First-principles data

| Crystal | Space group | Method | Result |
|---|---|---|---|
| α-scandium | - | DFT-r2SCAN | unit cell volume 49.75 Å³; number of atoms in the cell 2 |
| Si2N | P42/mnm | DFT-PBEsol | unit cell volume 117.6 Å³; number of formula units Z 2; volume per atom 19.60 Å³ |